Simulation summary

| Formula | Symmetry | Functional | Remark | Result |
|---|---|---|---|---|
| Ni20Zn2GaB6 | Fm-3m | PBE | - | unit cell volume 1154 Å³; number of atoms in the cell 116; volume per atom 9.950 Å³ |
| PbSiCSn | P3m1 | rev-vdW-DF2 | - | cell volume 245.8 Å³; number of formula units Z 3 |
| TiW2Mo2C5 | P3m1 | SCAN | - | volume of the unit cell 103.8 Å³; number of atoms in the cell 10 |
| Ca2Ga2GeO7 | P21 | r²SCAN | - | conventional cell volume 323.3 Å³; number of formula units Z 2 |
| CrRh2Co | I4/mmm | PBEsol | doubtful | conventional cell volume (Z = 2) 98.07 Å³; volume per atom 12.26 Å³ |
| CuHf4N3 | R-3m | r²SCAN | - | conventional cell volume (hexagonal axes) 315.1 Å³; number of atoms in the cell 24 |
| Ti2CoRu2IrAl2 | R3m | r²SCAN | - | conventional cell volume (hexagonal axes) 322.8 Å³; number of atoms in the cell 24; volume per atom 13.45 Å³ |
| BaMnN3 | Cmcm | PBEsol | - | unit cell volume 285.7 Å³; number of formula units Z 4 |
| Sr2Zn2In2CdGa3 | C2 | PET-OMat-S (machine-learned potential) | - | cell volume V (Z = 2) 485.7 Å³ |
| Pt3Fe4 | R3 | PBEsol | - | cell volume V (hexagonal axes, Z = 3) 277.4 Å³; volume per atom 13.21 Å³ |
| BaPdP | P63/mmc | r²SCAN | - | unit cell volume (6 atoms) 146.5 Å³ |
| BaZn2GaGe | I4mm | r²SCAN | - | unit-cell volume (10 atoms) 216.9 Å³ |
| trirutile-type MgTa2O6 | - | r²SCAN | - | volume of the conventional unit cell 204.8 Å³; number of atoms in the cell 18 |
| tetragonal LaOCl | P4/nmm | B3LYP | - | cell volume V (6 atoms) 122.5 Å³; volume per atom 20.41 Å³ |
| RbNa2BP2 | I4/mmm | r2SCAN+rVV10 | - | unit-cell volume 310.9 Å³; number of formula units Z 2; volume per atom 25.91 Å³ |
| V3Zn | Pm-3m | AM05 | - | cell volume V 52.12 Å³; number of formula units Z 1 |
| C6H12AgN2O8 | P-1 | r2SCAN+D3(BJ) | - | conventional cell volume (29 atoms) 262.5 Å³; volume per atom 9.053 Å³ |
| Cs2CoS2F | P-3m1 | HSE06 | - | cell volume V (Z = 1) 132.6 Å³ |
| La16Ni8O33 | P-4 | r2SCAN+U | - | unit-cell volume (Z = 1) 764.4 Å³; volume per atom 13.41 Å³ |
| Cu2In | Fd-3m | SOGGA11 | - | unit cell volume 385.5 Å³; number of formula units Z 8 |
| FeTi3Te6 | P-31m | r²SCAN | - | volume of the conventional unit cell 254.9 Å³; number of formula units Z 1; volume per atom 25.49 Å³ |
| Mg2NiP2 | P3 | r2SCAN+rVV10 | - | volume of the conventional unit cell (75 atoms) 1316 Å³; volume per atom 17.54 Å³ |
| Rb4Zn2PbSn | Amm2 | MACE-MPA-0 (machine-learned potential) | - | cell volume 653.1 Å³; number of atoms in the cell 16 |
| Sn4STe3 | Pm | PBE | - | unit-cell volume (8 atoms) 258.0 Å³; volume per atom 32.25 Å³ |